{"formula": "TaNbGaC", "sg": "P-3m1", "xc": "DFT (r2SCAN)", "unscreened plasma energy of free electrons [eV]": 4.72, "least unscreened plasma energy over polarisations [eV]": 2.76, "lowest plasmon [eV]": 20.28, "sunlight absorbed by an opaque piece [%]": 47, "daylight through a 10 nm film [%]": 26, "width of hyperbolic range [eV]": 0.00}
{"formula": "Sc4NiPt2Ag", "sg": "R-3m", "xc": "DFT (r2SCAN)", "unscreened plasma energy of free electrons [eV]": 4.99, "least unscreened plasma energy over polarisations [eV]": 4.78, "lowest plasmon [eV]": 12.30, "plasmonic quality −ε1/ε2 at 633 nm": 0.45, "sunlight absorbed by an opaque piece [%]": 40, "daylight through a 10 nm film [%]": 53}
{"formula": "BaPt2In", "sg": "P6_3/mmc", "xc": "DFT (r2SCAN)", "unscreened plasma energy of free electrons [eV]": 4.52, "least unscreened plasma energy over polarisations [eV]": 2.00, "lowest plasmon [eV]": 9.83, "plasmonic quality −ε1/ε2 at 633 nm": 0.42, "sunlight absorbed by an opaque piece [%]": 42}
{"formula": "Ni3Zn2Al", "sg": "P-3m1", "xc": "DFT (r2SCAN)", "unscreened plasma energy of free electrons [eV]": 6.61, "least unscreened plasma energy over polarisations [eV]": 6.46, "lowest plasmon [eV]": 16.61, "plasmonic quality −ε1/ε2 at 633 nm": 0.45, "sunlight absorbed by an opaque piece [%]": 36, "daylight through a 10 nm film [%]": 39}
{"formula": "YIrZn11", "sg": "C2/m", "xc": "DFT (r2SCAN)", "unscreened plasma energy of free electrons [eV]": 4.37, "least unscreened plasma energy over polarisations [eV]": 3.72, "lowest plasmon [eV]": 13.39, "plasmonic quality −ε1/ε2 at 633 nm": 0.52, "sunlight absorbed by an opaque piece [%]": 34, "daylight through a 10 nm film [%]": 26}
{"formula": "Ca4Pt7Ge6", "sg": "Im-3m", "xc": "DFT (r2SCAN)", "unscreened plasma energy of free electrons [eV]": 2.92, "lowest plasmon [eV]": 15.89, "sunlight absorbed by an opaque piece [%]": 41, "daylight through a 10 nm film [%]": 21, "mean interband ε2 from 800 to 2500 nm": 45}
{"formula": "BaCu3Zn2", "sg": "Cmcm", "xc": "DFT (r2SCAN)", "unscreened plasma energy of free electrons [eV]": 3.75, "least unscreened plasma energy over polarisations [eV]": 2.95, "lowest plasmon [eV]": 10.19, "plasmonic quality −ε1/ε2 at 633 nm": 0.76, "sunlight absorbed by an opaque piece [%]": 32, "daylight through a 10 nm film [%]": 29}
{"formula": "PdPt5Sb2", "sg": "Pbam", "xc": "DFT (r2SCAN)", "unscreened plasma energy of free electrons [eV]": 3.70, "least unscreened plasma energy over polarisations [eV]": 3.48, "lowest plasmon [eV]": 14.38, "sunlight absorbed by an opaque piece [%]": 41, "daylight through a 10 nm film [%]": 14, "width of hyperbolic range [eV]": 0.00}
{"formula": "ZnMnN", "sg": "R3m", "xc": "DFT (r2SCAN)", "unscreened plasma energy of free electrons [eV]": 3.24, "lowest plasmon [eV]": 11.36, "sunlight absorbed by an opaque piece [%]": 52, "daylight through a 10 nm film [%]": 29, "mean interband ε2 from 800 to 2500 nm": 21}
{"formula": "Ni4PdAlAs", "sg": "P4/mmm", "xc": "DFT (r2SCAN)", "unscreened plasma energy of free electrons [eV]": 2.93, "least unscreened plasma energy over polarisations [eV]": 2.75, "lowest plasmon [eV]": 17.04, "plasmonic quality −ε1/ε2 at 633 nm": 0.44, "sunlight absorbed by an opaque piece [%]": 36, "daylight through a 10 nm film [%]": 22}
{"formula": "AcPd2Al3", "sg": "P6/mmm", "xc": "DFT (r2SCAN)", "unscreened plasma energy of free electrons [eV]": 5.65, "least unscreened plasma energy over polarisations [eV]": 5.33, "lowest plasmon [eV]": 13.83, "plasmonic quality −ε1/ε2 at 633 nm": 0.19, "sunlight absorbed by an opaque piece [%]": 39, "daylight through a 10 nm film [%]": 29}
{"formula": "Ti4MoN4", "sg": "I4/m", "xc": "DFT (r2SCAN)", "unscreened plasma energy of free electrons [eV]": 3.66, "least unscreened plasma energy over polarisations [eV]": 2.46, "lowest plasmon [eV]": 13.42, "plasmonic quality −ε1/ε2 at 633 nm": 0.01, "sunlight absorbed by an opaque piece [%]": 38, "daylight through a 10 nm film [%]": 19}
{"formula": "Y2Zn15Ga2", "sg": "R-3m", "xc": "DFT (r2SCAN)", "unscreened plasma energy of free electrons [eV]": 4.54, "least unscreened plasma energy over polarisations [eV]": 4.30, "lowest plasmon [eV]": 12.96, "sunlight absorbed by an opaque piece [%]": 34, "daylight through a 10 nm film [%]": 11, "width of hyperbolic range [eV]": 0.00}
{"formula": "Sc2ZrAu4Zn2", "sg": "Amm2", "xc": "DFT (r2SCAN)", "unscreened plasma energy of free electrons [eV]": 3.20, "least unscreened plasma energy over polarisations [eV]": 2.21, "lowest plasmon [eV]": 12.21, "plasmonic quality −ε1/ε2 at 633 nm": 0.10, "sunlight absorbed by an opaque piece [%]": 42, "daylight through a 10 nm film [%]": 24}
{"formula": "Mg2Pd4Zn3", "sg": "C2/m", "xc": "DFT (r2SCAN)", "unscreened plasma energy of free electrons [eV]": 6.63, "least unscreened plasma energy over polarisations [eV]": 5.24, "plasmonic quality −ε1/ε2 at 633 nm": 1.2, "sunlight absorbed by an opaque piece [%]": 27, "daylight through a 10 nm film [%]": 40, "width of hyperbolic range [eV]": 0.00}
{"formula": "NiCu3", "sg": "Fm-3m", "xc": "DFT (r2SCAN)", "unscreened plasma energy of free electrons [eV]": 6.17, "plasmonic quality −ε1/ε2 at 633 nm": 0.63, "sunlight absorbed by an opaque piece [%]": 30, "daylight through a 10 nm film [%]": 27, "mean interband ε2 from 800 to 2500 nm": 29}
{"formula": "Ru2Si", "sg": "I4/mmm", "xc": "DFT (r2SCAN)", "unscreened plasma energy of free electrons [eV]": 6.25, "least unscreened plasma energy over polarisations [eV]": 5.04, "plasmonic quality −ε1/ε2 at 633 nm": 0.11, "sunlight absorbed by an opaque piece [%]": 37, "daylight through a 10 nm film [%]": 15, "width of hyperbolic range [eV]": 0.00}
{"formula": "ScZr2NiAg2Al3", "sg": "Amm2", "xc": "DFT (r2SCAN)", "unscreened plasma energy of free electrons [eV]": 2.81, "least unscreened plasma energy over polarisations [eV]": 2.14, "lowest plasmon [eV]": 14.03, "plasmonic quality −ε1/ε2 at 633 nm": 0.05, "sunlight absorbed by an opaque piece [%]": 44, "daylight through a 10 nm film [%]": 26}
{"formula": "Mg4TaPt5", "sg": "P4/mmm", "xc": "DFT (r2SCAN)", "unscreened plasma energy of free electrons [eV]": 5.71, "least unscreened plasma energy over polarisations [eV]": 5.39, "lowest plasmon [eV]": 14.83, "plasmonic quality −ε1/ε2 at 633 nm": 0.53, "sunlight absorbed by an opaque piece [%]": 32, "daylight through a 10 nm film [%]": 27}
{"formula": "LaIn6Bi", "sg": "Cmmm", "xc": "DFT (r2SCAN)", "unscreened plasma energy of free electrons [eV]": 5.55, "least unscreened plasma energy over polarisations [eV]": 5.30, "lowest plasmon [eV]": 11.46, "plasmonic quality −ε1/ε2 at 633 nm": 1.1, "sunlight absorbed by an opaque piece [%]": 22, "daylight through a 10 nm film [%]": 18}
{"formula": "La5ZnTe4", "sg": "I4/m", "xc": "r2SCAN+rVV10", "unscreened plasma energy of free electrons [eV]": 2.05, "least unscreened plasma energy over polarisations [eV]": 1.88, "lowest plasmon [eV]": 10.66, "plasmonic quality −ε1/ε2 at 633 nm": 0.14, "sunlight absorbed by an opaque piece [%]": 57, "daylight through a 10 nm film [%]": 66}
{"formula": "LaPd6Zn", "sg": "P4/mmm", "xc": "DFT (r2SCAN)", "unscreened plasma energy of free electrons [eV]": 3.41, "least unscreened plasma energy over polarisations [eV]": 3.32, "lowest plasmon [eV]": 9.93, "sunlight absorbed by an opaque piece [%]": 45, "daylight through a 10 nm film [%]": 25, "width of hyperbolic range [eV]": 0.00}
{"formula": "Sr2Pd4PtSb3", "sg": "P-4m2", "xc": "DFT (r2SCAN)", "unscreened plasma energy of free electrons [eV]": 4.37, "least unscreened plasma energy over polarisations [eV]": 2.87, "lowest plasmon [eV]": 12.67, "plasmonic quality −ε1/ε2 at 633 nm": 0.45, "sunlight absorbed by an opaque piece [%]": 41, "daylight through a 10 nm film [%]": 40}
{"formula": "La3Rh4Al2", "sg": "C2/m", "xc": "DFT (r2SCAN)", "unscreened plasma energy of free electrons [eV]": 3.29, "least unscreened plasma energy over polarisations [eV]": 2.66, "lowest plasmon [eV]": 12.23, "sunlight absorbed by an opaque piece [%]": 42, "daylight through a 10 nm film [%]": 24, "width of hyperbolic range [eV]": 0.00}